{"compound": "Fe₃In₂B₂", "space_group": "Cmmm, No. 65", "system": "spin-unpolarized", "method": "r²SCAN", "DOS within ~0.4 eV of EF [states/eV per atom]": 1.054}
{"compound": "MnCuPt₈", "space_group": "P4/m, No. 83", "method": "LAK", "remark": "not the ground state", "DOS within ~0.4 eV of EF [states/eV per atom]": 0.731, "spin polarization ratio near the Fermi energy [%]": -16.26, "maximum spin magnetic moment on a single atom [μ_B]": 4.081}
{"compound": "ScCu₆O₈", "space_group": "Fm3̄m, No. 225", "system": "neutral V_Cu defect, 30 atoms/cell", "method": "HSE06", "DOS within ~0.4 eV of EF [states/eV per atom]": 0.322}
{"compound": "Co₈Sn", "space_group": "I4/mmm, No. 139", "system": "magnetic ordering: ferromagnetic", "method": "GGA-PBEsol", "DOS within ~0.4 eV of EF [states/eV per atom]": 1.067, "spin polarization ratio near the Fermi energy [%]": -49.45, "maximum spin magnetic moment on a single atom [μ_B]": 1.422}
{"compound": "La₈Ru₃Pt₂", "space_group": "P1̄, No. 2", "system": "neutral Pt_La defect (site 2 of 4), 26 atoms/cell", "method": "r²SCAN", "DOS within ~0.4 eV of EF [states/eV per atom]": 0.616}
{"compound": "ordered Ga₂.₅Al₀.₅NAs₂", "space_group": "Cm, No. 8", "system": "uniaxial strain ε = -1.5% along [001]", "method": "GGA-PBEsol", "remark": "doubtful: the average over energy may be far from the value at the Fermi level itself, and can even change the other way", "DOS within ~0.4 eV of EF [states/eV per atom]": 0.043}
{"compound": "Si₂CGe", "space_group": "Cmm2, No. 35", "system": "uniaxial strain ε = +1% along [001]", "method": "AM05", "DOS within ~0.4 eV of EF [states/eV per atom]": 0.065}
{"compound": "Pt₁₀PdAu", "space_group": "C2/m, No. 12", "method": "optB88-vdW", "DOS within ~0.4 eV of EF [states/eV per atom]": 1.400}